Computed values

Within r2SCAN, rhombohedral BaPd4O8 (#166) (lattice fixed to that of BaNi4O8) is found to have a nearest-neighbor distance averaged over all atoms of 2.019 Å and a ⟨d⟩ from the Pd site to its 6 NNs of 2.020 Å.
Within PBEsol, the (100) surface of Tb2Co2Al (Immm) (6.0 Å film) is found to have a nearest-neighbor distance averaged over all atoms of 2.488 Å, a geometric slab thickness excluding atomic radii of 4.290 Å and a min. internuclear distance of 2.277 Å.
rhombohedral IrNi(10-10) (#166) (3.8-Å-thick slab) was studied in r2SCAN, where its nearest-neighbor distance averaged over all atoms equals 2.508 Å, its geometric slab thickness excluding atomic radii equals 3.092 Å and its min. internuclear distance equals 2.475 Å.
cubic TiCrIrZn(110) (#216) (10.7-Å-thick slab) was studied in PBEsol, where its nearest-neighbor distance averaged over all atoms equals 2.525 Å, its geometric slab thickness excluding atomic radii equals 8.976 Å and its min. internuclear distance equals 2.444 Å.
Within PBEsol, trigonal MgLaIr2Ge2(10-10) (#164) (15.0-Å-thick slab) is found to have a nearest-neighbor distance averaged over all atoms of 2.594 Å, a geometric slab thickness excluding atomic radii of 13.77 Å and a min. internuclear distance of 2.327 Å.
tetragonal Ba4Zr3Se10 (#139) (lattice fixed to that of Ba4Zr3S10) was studied in r2SCAN, where its nearest-neighbor distance averaged over all atoms equals 2.701 Å and its average distance from the Se site to its first coordination shell equals 2.542 Å.
Within r2SCAN, rhombohedral V6Au(10-10) (#148) (12.9-Å-thick slab) is found to have a nearest-neighbor distance averaged over all atoms of 2.453 Å, a geometric slab thickness excluding atomic radii of 11.94 Å and a min. internuclear distance of 2.367 Å.
Within r2SCAN, cubic TiNbMoPt (#216) (lattice fixed to that of TiNbMoCo) is found to have a nearest-neighbor distance averaged over all atoms of 2.690 Å and a ⟨d⟩ from the Pt site to its 8 NNs of 2.690 Å.